First-principles data

CoMoP2 (P6_3/mmc) by the RPA on the bulk modulus (on r²SCAN's orbitals) => bulk modulus K calculated within the RPA 207 GPa
B2Ba3Rh7 (R-3m) by the RPA on the bulk modulus (on r²SCAN's orbitals) => bulk modulus K calculated within the RPA 114 GPa
La2SbSn (Cmcm) by the RPA on the bulk modulus (on r²SCAN's orbitals) => bulk modulus K calculated within the RPA 62 GPa
BeMgSe2 (I-42d) by the RPA on the bulk modulus (on r²SCAN's orbitals) => bulk modulus K calculated within the RPA 65 GPa